DFT results

Crystal  Space group  Functional  Remark  Result
rhombohedral In4HgAs4Se  R3m, rhombohedral  r2SCAN + spin-orbit coupling  The undoped crystal's own electrons and holes change the coefficient by 10 μV/K or more up to 10¹⁹ per cm³ at 300 K, up to 10¹⁹ at 600 K and up to 10²⁰ at 900 K, and the second set's often at heavier doping and lower temperature too. Those values, of which some even have their sign reversed, hang on the gap, and on giving electrons and holes the same relaxation time. r2SCAN can close a real gap  S_a (undoped, 600 K) -67 μV K⁻¹; S_a (undoped, 900 K) -64 μV K⁻¹; intrinsic Seebeck coefficient along the c axis at room temperature -108 μV K⁻¹; intrinsic Seebeck coefficient along the c axis at 600 K -110 μV K⁻¹; intrinsic Seebeck coefficient along the c axis at 900 K -106 μV K⁻¹
ZrNiSi  Pnma  r2SCAN + spin-orbit coupling  The undoped crystal's own electrons and holes change the coefficient by 10 μV/K or more up to 10²¹ per cm³ at 300 K, up to 10²¹ at 600 K and up to 10²¹ at 900 K, and the second set's often at heavier doping and lower temperature too. Those values, of which some even have their sign reversed, hang on the overlap, and on giving electrons and holes the same relaxation time. HSE06 gives these bands no gap  S_a (undoped, 300 K) 9 μV K⁻¹; S_a (undoped, 600 K) -1 μV K⁻¹; S_a (undoped, 900 K) -20 μV K⁻¹; thermopower S (undoped, b direction, 300 K) -41 μV K⁻¹; thermopower S (undoped, b direction, 600 K) -39 μV K⁻¹; thermopower S (undoped, b direction, 900 K) -32 μV K⁻¹